Simulation summary

r2SCAN+D4 gives AuAsTe (space group Pca21) a ρ_calc of 8.49 g/cm3.
r2SCAN+rVV10 gives monoclinic Mg5Sb2Br4 (space group C2, #5) a ρ_calc of 3.22 g/cm3, an energy above the lowest-energy combination of other phases of 159 meV/atom and a cohesive energy (E_coh) of 2.87 eV atom⁻¹.
r²SCAN predicts that rhombohedral CaLaH4F (space group R3m, #160) has a ρ_calc of 3.74 g/cm3 and a cohesive energy (E_coh) of 3.65 eV atom⁻¹.
r²SCAN predicts that orthorhombic BeClF (space group Cmc2_1, #36) has a ρ_calc of 2.04 g/cm3, an energy above the lowest-energy combination of other phases of 3 meV/atom and a cohesive energy (E_coh) of 4.57 eV atom⁻¹.
r²SCAN gives K5Nb4SbO15 (space group Cm) a ρ_calc of 4.83 g/cm3, an energy above the lowest-energy combination of other phases of 7 meV/atom and a cohesive energy (E_coh) of 5.58 eV atom⁻¹.
r2SCAN+U predicts that monoclinic Mn2RhO6 (space group C2/m, #12) has a ρ_calc of 5.62 g/cm3, an energy above the lowest-energy combination of other phases of 35 meV/atom and an electronic density of states at the Fermi level N(EF) of 0.11 per eV per atom.
r2SCAN+rVV10 predicts that orthorhombic LaCrSe3 (space group Pnma, #62) has a ρ_calc of 6.34 g/cm3, an energy above the lowest-energy combination of other phases of -27 meV/atom and a cohesive energy (E_coh) of 4.84 eV atom⁻¹.
r²SCAN predicts that hexagonal LaIrSn (space group P-62m, #189) has a ρ_calc of 10.80 g/cm3, an energy above the lowest-energy combination of other phases of -57 meV/atom, a cohesive energy (E_coh) of 5.66 eV atom⁻¹ and an electronic density of states at the Fermi level N(EF) of 0.70 per eV per atom.